Calculated properties

DFT-HSE06 run on Na2BaSiSe4 in I-42m finished: calculated energy gap = 3.17 eV
DFT (LDA) run on rock salt niobium monocarbide in Fm3̄m, -0.8% biaxial strain in the (110) plane finished: calculated energy gap = 0.00 eV; vs experiment: unstrained NbC (NaCl type, Fm-3m): band gap 0 eV (a metal, no gap)
DFT-HSE06 run on MgSnAsP in Cc finished: electronic dielectric constant = 8.48, refractive index (RI) = 2.91, birefringence δ = 0.102, below-gap reflectance = 0.239, electronic contribution to the polarizability = 17.7 Å³ per formula unit
r2SCAN+rVV10 run on InGe₆Se₈ in R3̄ finished: mean atomic volume = 25.2 A^3/atom
r2SCAN0 run on Ba3Y2O6 in I4/mmm finished: electronic dielectric constant = 3.50, lowest optical phonon frequency at Γ = 43 cm^-1, highest zone-centre vibrational frequency including the LO shift = 668 cm^-1
DFT-r2SCAN run on HfZnGa₆ intermetallic in P4/mmm finished: lightness in the CIE L*a*b* color space = 90, CIELAB a* (+ red, − green) = 0.00, color parameter b* = 2, CIELAB chroma = 2
HSE06+D3 run on selenium hexafluoride in Im3̄m, at 6 GPa finished: lattice constant a = 5.616 Å, mass density = 3.619 g/cc, mean distance to the closest neighbouring atom = 1.684 Å, Se-site bond length averaged over the 6 nearest neighbours = 1.684 Å
DFT-r2SCAN run on magnesium tantalum nitride (MgTaN₂) in P4/mmm finished: imaginary dielectric function ε2 (interband only) at 0.5 eV = 2.7, imaginary dielectric function ε2 (interband only) at 0.75 eV = 3.4, imaginary dielectric function ε2 (interband only) at 1 eV = 1.2, imaginary dielectric function ε2 (interband only) at 1.25 eV = 0.59, imaginary dielectric function ε2 (interband only) at 1.5 eV = 0.35, imaginary dielectric function ε2 (interband only) at 2 eV = 0.19
DFT-r2SCAN run on CoIr₂ intermetallic in Pnma finished: DOS at EF with SOC = 1.02 per eV per atom, spin-orbit-corrected cohesive energy E_coh = 5.76 eV atom⁻¹
r2SCAN+U run on actinium nickel scandium oxide (Ac₃Ni₂ScO₉) in P3̄m1 finished: resistivity × MFP, worst axis = 291 ×10⁻¹⁶ Ω m², current spin polarization = 100 %
DFT-r2SCAN run on praseodymium scandium borate in C2/c finished: stiffness matrix element C11 = 176 GPa, stiffness matrix element C12 = 160 GPa, stiffness matrix element C13 = 121 GPa, stiffness matrix element C22 = 316 GPa, stiffness matrix element C23 = 107 GPa, stiffness matrix element C33 = 232 GPa
DFT-r2SCAN run on SrLaIr₂Ga₂ intermetallic in P3̄m1 finished: formation energy = -0.71 eV atom⁻¹
a dielectric-dependent hybrid + SOC run on β-Ga₁.₇₅In₀.₂₅O₃/β-Al₀.₇₅In₀.₅Ga₀.₇₅O₃ heterojunction, strained to β-Ga₂O₃ (2̄01) finished: conduction band offset of the second layer with respect to the first layer = 0.247 eV, calculated band gap Eg of the first layer = 4.871 eV, calculated band gap Eg of the second layer = 4.969 eV
mTASK run on lead cadmium mercury selenide (Pb₂CdHgSe₄) in I4̄2m finished: calculated direct band gap = 1.567 eV
r2SCAN+rVV10 with HSE06 band edges run on 2D heterostructure InSe/HfNI finished: conduction band offset of the top layer with respect to the bottom layer = -0.180 eV
DFT-r2SCAN run on Sc₄CoRh₂Zn intermetallic in R3̄m finished: formation energy = -0.68 eV atom⁻¹
DFT-r2SCAN run on SmFe4Al8 in I4/mmm finished: shear modulus = 86.5 GPa, Young's modulus E = 207 GPa, ν = 0.20, mass density = 5.09 g/cc, bulk modulus B = 114 GPa, Ranganathan–Ostoja-Starzewski anisotropy index = 0.27
DFT-r2SCAN run on W₂FePt intermetallic in P4/mmm finished: Drude plasma frequency = 5.11 eV, Fermi-surface rms average of vF = 5.68 ×10⁵ m/s, product of electrical resistivity ρ and carrier mean free path λ = 11.7 ×10⁻¹⁶ Ω m², ωp,min = 4.00 eV, maximum plasma energy ħω_p = 5.59 eV, resistivity–mean free path product along the best axis = 10.4 ×10⁻¹⁶ Ω m²
DFT-r2SCAN run on barium lanthanum niobium oxide (Ba₂LaNbO₆) in C2/m, +4.5% shear strain between [010] and [100] (remark: doubtful) finished: electron band mass = 0.84 mₑ
DFT-r2SCAN run on RaSr5O6 in C2/m finished: average atomic basin volume of radium from Bader analysis = 26.8 Å³, average atomic basin volume of strontium from Bader analysis = 17.3 Å³, average atomic basin volume of oxygen from Bader analysis = 17.5 Å³
DFT-r2SCAN run on MnNi6Ge in P4/mmm finished: unscreened Drude ħω_p = 4.64 eV, plasmonic quality factor −ε1/ε2 at 633 nm = 0.24, solar absorptance at zero transmittance = 36 %, T_vis of a 10 nm film = 18 %, mean imaginary dielectric constant ε₂ due to interband transitions at wavelengths of 800 to 2500 nm = 39
DFT-r2SCAN run on Zr4TaB2 in Cmc21 finished: mass density = 7.95 g/cc, E_compound − E_competing phases = 32 meV per atom, energy of cohesion = 6.61 eV atom⁻¹, density of states at the Fermi level = 0.51 per eV per atom
r2SCAN+rVV10 and r2SCAN run on SrAg₂SnSeS₃ in P1 finished: Fröhlich polaron constant α of conduction electrons = 1.09, binding energy of the electron polaron = 24 meV, m*_pol (electron) = 0.34 mₑ, hole Fröhlich coupling constant = 1.34, stabilisation energy of the hole polaron = 29 meV, hole polaron effective mass = 0.52 mₑ
HSE06 + SOC run on magnesium cadmium telluride (MgCd₃Te₄) in I4̄2m, p-type conduction finished: Seebeck coefficient α for a doping density of 1e+18/cm³ at room temperature = 485 μV K⁻¹, Seebeck coefficient α for a doping density of 1e+19/cm³ at room temperature = 290 μV K⁻¹, Seebeck coefficient α for a doping density of 1e+20/cm³ at room temperature = 119 μV K⁻¹, Seebeck coefficient α for a doping density of 1e+21/cm³ at room temperature = 34 μV K⁻¹
DFT-r2SCAN run on HfZr₂In₃ intermetallic in Cmmm finished: imaginary dielectric function ε2 (interband only) at 0.5 eV = 27, imaginary dielectric function ε2 (interband only) at 0.75 eV = 18, imaginary dielectric function ε2 (interband only) at 1 eV = 13, imaginary dielectric function ε2 (interband only) at 1.25 eV = 18, imaginary dielectric function ε2 (interband only) at 1.5 eV = 20, imaginary dielectric function ε2 (interband only) at 2 eV = 17
HSE06 + SOC run on magnesium cadmium zinc selenide (Mg₂CdZn₂Se₅) in Imm2, electron transport finished: Seebeck coefficient α for a doping density of 1e+18/cm³ at 900 K = -409 μV K⁻¹, Seebeck coefficient α for a doping density of 1e+19/cm³ at 900 K = -219 μV K⁻¹, Seebeck coefficient α for a doping density of 1e+20/cm³ at 900 K = -76 μV K⁻¹
DFT-PBEsol run on zirconium gold antimonide (ZrAu₅Sb) in P4/mmm finished: lowest optical phonon frequency at Γ (imaginary shown as negative) = 56.90 cm^-1, 300 K lattice-scattering resistivity in the basal plane = 21.56 μΩ cm, ρph(300 K) along c = 52.13 μΩ cm, electron-phonon coupling constant λ = 0.503, electronic mean free path at room temperature = 5.173 nm
DFT-HSE06 run on zinc metaarsenite in P4₂/mbc finished: calculated energy gap = 4.18 eV
DFT-r2SCAN run on WRu₄Al₃ intermetallic in I4/mmm finished: B0 = 252 GPa
r2SCAN+rVV10 run on spinel CdSc₂Se₄, at 600 K finished: lattice thermal conductivity = 2.4 W/(m·K), phonon thermal conductivity of the isotopically pure crystal = 2.4 W/(m·K), κph with boundary scattering for 100 nm grains = 1.6 W/(m·K), lattice thermal diffusivity αL = 1.5 mm²/s, CV/V = 1.62 MJ/(m³ K), Cv-weighted anharmonic phonon linewidth as % of frequency = 3.7
DFT-r2SCAN run on Sr₂Pd₄Sn₃Bi intermetallic in P4̄m2 finished: average atomic basin volume of strontium from Bader analysis = 20.0 Å³, average atomic basin volume of palladium from Bader analysis = 24.3 Å³, average atomic basin volume of tin from Bader analysis = 24.7 Å³, average atomic basin volume of bismuth from Bader analysis = 28.0 Å³
DFT-HSE06 run on Ga₄GeSb₂Se in I4̄2m finished: calculated energy gap = 0.72 eV